compound	space group	system	method	remark	result	expt.
B2 C1 Fe2 Y2	C2/m	-	r2SCAN	-	E_f -0.4 eV atom⁻¹	-
Ga1 La1 O3	I4/mcm	-	r2SCAN shifted to the HSE06 gap	-	direct optical absorption onset E_onset at 1 μm⁻¹ 5.40 eV; theoretical offset of the absorption onset above the band gap 0.52 eV; direct optical absorption onset E_onset at 10 μm⁻¹ 6.00 eV; direct contribution to the absorption coefficient at 589 nm 0.00 per μm; photovoltaic efficiency limit of a 0.5 μm film from direct optical transitions 0.0 %	-
Al1 Ga1 S1 Se2	Cc	-3% (001) biaxial strain	HSE06	-	lowest optical-branch frequency at the BZ center (negative for an imaginary mode) 66.64 1/cm	-
scheelite-type ScVO4	I41/a	-0.8% uniaxial strain along [110]	PBEsol	-	E_strained − E_unstrained 0.067 meV atom⁻¹; applied uniaxial stress (σ > 0 for tension) -0.237 GPa	-
CaVSiO5	C2/c	-	r2SCAN+U	-	energy lowering from the most stable collinear to a spiral spin structure 0.0 meV per magnetic atom; fraction of the spin-twist energy cost canceled by competing exchange interactions 30 %; deviation from collinearity of the nearest mutually rotated spins in the spin spiral 0.00 deg; spin-spiral twist rate q 0 ° per nm	-
As2 I1 Te1	R-3m	-	HSE06	-	theoretical lowest direct bandgap 0.25 eV; theoretical SOC-corrected band gap 0.17 eV; theoretical SOC-corrected minimum direct gap 0.20 eV	-
Ru5RhAl6	Cmmm	-	r2SCAN	-	bulk modulus B_0 221 GPa	-
Fe3 O8	R-3m	-	r2SCAN+U	-	plasma frequency 0.54 eV; rms band velocity at the Fermi level 1.89 ×10⁵ m/s; bulk resistivity × electron mean free path 350 ×10⁻¹⁶ Ω m²; min. plasma freq. 0.20 eV; ω_p,max 0.65 eV; ρλ product along the best axis 252 ×10⁻¹⁶ Ω m²	-
Mn1 O24 P6 Sb2 V3	P1	-	r2SCAN+U shifted to the HSE06 gap	-	theoretical offset of the absorption onset above the band gap 0.02 eV; direct optical absorption onset E_onset at 10 μm⁻¹ 1.77 eV; direct contribution to the absorption coefficient at 589 nm 0.00 per μm; photovoltaic efficiency limit of a 0.5 μm film from direct optical transitions 18.0 %	-
Bi3 O2 Sr7	I4/mmm	-	r2SCAN+rVV10	metallic, and in good metals electrons carry most of the heat	electronic contribution to the thermal conductivity (WF law, PBEsol with SOC, 300 K) 8.3 W/m·K; bulk-to-shear modulus ratio 1.86; longitudinal wave speed c_L 3.43 km s⁻¹; transverse acoustic velocity 1.92 km s⁻¹; Debye velocity 2.14 km s⁻¹; Debye temperature (Θ_D) 206 K; κ_ph,min 0.42 W/m·K	-
Hf3TiSb2As2	P3m1	-	r2SCAN	-	V_zz at the Ti nucleus -1.45 ×10²¹ V/m²; (V_xx − V_yy)/V_zz at the Ti site 0.00; absolute value of the nuclear quadrupole coupling constant of titanium 8.65 MHz; position of the highest-frequency peak in the titanium NQR spectrum 1.85 MHz	-
Ba2Ho(BO3)2Cl	P21/m	-	HSE06	4f levels left out	theoretical lowest direct bandgap 5.92 eV	-
C1 Dy2 N2 O2	P-3m1	in the unit cell of La2CN2O2	HSE06	-	magnetization M 1.4 Bohr magnetons per atom	-
Al1 Ba1 Mg1 Si2	I-4m2	-	r2SCAN	-	rigidity modulus 35.9 GPa; elastic modulus 88.1 GPa; Poisson's ratio 0.23; ρ 3.60 g/cm^3; bulk modulus 51.8 GPa; universal anisotropy factor A_U 0.83	-
Fe1 O3 Tl1	Pnma	-	r2SCAN+U	-	O 2p electron count per atom (filled states) 5.0; O 2p-band center vs. VBM (occupied states) -2.61 eV	-
Br4 Cu1 K1 Tl1	P-1	-	r2SCAN+U+rVV10	-	mean local plus induced spin moment per Cu atom 1 μ_B	-
bcc Fe	Im-3m	ferromagnetic alignment	LDA	-	magnetization M 2.0 Bohr magnetons per atom	Fe (Im-3m): saturation moment per atom 2.22 μB (from saturation magnetisation)
non-crystalline titanium bismuth oxide (Bi/(Ti+Bi) = 0.46)	-	-	r2SCAN+rVV10	a learned potential made the glass	harmonic heat capacity at 100 K 0.163 J g⁻¹ K⁻¹; harmonic heat capacity at 150 K 0.235 J g⁻¹ K⁻¹; harmonic heat capacity at 200 K 0.290 J g⁻¹ K⁻¹; harmonic heat capacity at 250 K 0.330 J g⁻¹ K⁻¹; harmonic heat capacity at 300 K 0.359 J g⁻¹ K⁻¹; harmonic heat capacity at 400 K 0.395 J g⁻¹ K⁻¹	-
KNaBa2Br6	R3	-	PBEsol	-	average volume per atom 38 Å^3/atom	-
C3 Ta2 Zr2	C2/m	at p = 1.5 GPa	r2SCAN	-	theoretical band gap 0.0 eV	-
hexagonal BN	-	+2.4% shear, axes [11-20] and [0001]	LDA	-	lowest optical-branch frequency at the BZ center (negative for an imaginary mode) 51.98 1/cm	-
SrLaInO4	Pca21	N on O's site, site 4a at 0.03 0.95 0.69	r2SCAN with HSE06 band edges	further charges may be stable	number of unpaired spins in charge state +3 0.00; number of unpaired spins in charge state 0 1; number of unpaired spins in charge state -1 0.00	-
Ba1 S4 Sr1 Ti1	P2_1/m	V_{Ti} defect	HSE06	-	(0/+2) thermodynamic transition level above the valence band edge 1.63 eV; (0/+2) thermodynamic transition level below the conduction band edge 1.50 eV; (-2/0) thermodynamic transition level above the valence band edge 1.82 eV; (-2/0) thermodynamic transition level below the conduction band edge 1.31 eV; (-4/-2) thermodynamic transition level above the valence band edge 2.70 eV; (-4/-2) thermodynamic transition level below the conduction band edge 0.43 eV	-
O7 U1 Y3	Cmcm	-	r2SCAN+U shifted to the HSE06 gap	-	n (E ∥ a, λ = 589 nm) 2.08; refractive index n_b at 589 nm 2.06; n (E ∥ c, λ = 589 nm) 2.00	-
Ca2ZnIn	P4/mmm	-	r2SCAN	-	mean Ca Bader volume 15.5 Å^3; mean Zn Bader volume 33.4 Å^3; mean In Bader volume 40.8 Å^3	-
Pb0.75Cr0.25S	Fm-3m	random alloy	r2SCAN+rVV10	-	average Pb–S bond length 2.98 Å; average Cr–S bond length 2.68 Å	-
Ag3 Al1 Mg1 Zn1	Cmcm	-	r2SCAN	-	Ag 4d electron count per atom (filled states) 9.8; normalized first moment of the occupied Ag 4d projected density of states about E_F -5.52 eV; Zn 3d electron count per atom (filled states) 10; normalized first moment of the occupied Zn 3d projected density of states about E_F -7.86 eV; Al 3p electron count per atom (filled states) 3.1; normalized first moment of the occupied Al 3p projected density of states about E_F -3.49 eV	-
Au2 Hf1 In1	Fm-3m	-	r2SCAN	-	stiffness matrix element C11 154 GPa; stiffness matrix element C12 141 GPa; stiffness matrix element C44 58.8 GPa	-
Mn1 Mo1 Zr1	Cmcm	(1 1 0) surface	r2SCAN	-	r2SCAN molecular adsorption energy of NH3 -1.18 eV	-
Bi1 O6 Sc1 W1	P-31c	(10-10) surface, top layer Sc (out of ScW), then 2 O, 2 O, W (out of ScW) and 2 O	r2SCAN	-	outward displacement of the outermost Sc atoms relative to the slab centre -0.21 Å	-
Ce1 Cu2 Np1 O2 Se2	P4mm	-	r2SCAN	-	μ_0M_s 0.25 T	-
La4 O12 Ti3	R-3	(11-20) plane strained biaxially by +2.4%, remaining dimensions unchanged	r2SCAN	-	low-frequency dielectric constant 138	-